Cs8Cd9Te15 in Cm by HSE06 hybrid DFT -> computed least direct gap 1.09 eV, computed band gap with spin-orbit coupling 0.99 eV
GaSbS in Pbam by HSE06 hybrid DFT -> computed least direct gap 1.67 eV
Mg3GeS4 in Pmmn by HSE06 hybrid DFT -> computed least direct gap 1.99 eV, computed band gap with spin-orbit coupling 1.97 eV, density 2.59 g/cm³, energy above competing phases 145 meV/atom
SiC in P3 by HSE06 hybrid DFT -> computed least direct gap 3.63 eV; vs experiment: SiC (3C, F-43m): smallest direct gap 6.0 eV (298 K)